DFT results

tetragonal Ba$_{3}$Ti$_{2}$O$_{6}$ (space group I4/mmm, tetragonal) by r2SCAN+U => volume of the unit cell (Z = 2) 348.3 Å³
monoclinic Bi$_{3}$SbSe$_{3}$ (space group P2$_{1}$/m, monoclinic) by r2SCAN+rVV10 => unit-cell volume 447.9 Å³, number of atoms in the cell 14, volume per atom 31.99 Å³
monoclinic CuMoO$_{4}$ (space group C2/c, monoclinic) by r²SCAN => unit-cell volume (Z = 4) 278.5 Å³
Pb2AlSbO6 (space group P4/mmm) by MACE-MPA-0 (machine-learned potential) => conventional cell volume (Z = 1) 127.0 Å³, volume per atom 12.70 Å³